Simulation summary

Sn2Ge3Te5 (Cm, #8), point defect Cu_i^{×}, 40-atom supercell, elemental reference states / DFT (PBEsol) / E_f: 1.0 eV
Rh5AuIn4 (P4/mmm, #123), point defect V_Au^{×}, 40-atom supercell, elemental reference states / DFT (PBEsol) / E_f: 1.7 eV
TaRuPt2 (P4/mmm, #123), point defect V_Ta^{×}, 32-atom supercell, elemental reference states / r2SCAN meta-GGA / E_f: 3.4 eV
Cd6Zn2SSe7 (P3m1, #156), point defect Zn_Cd^{×} (site 3 of 6), 48-atom supercell, elemental reference states / DFT-LDA (remark: doubtful: it includes the strain energy of another functional's geometry) / E_f: 0.0 eV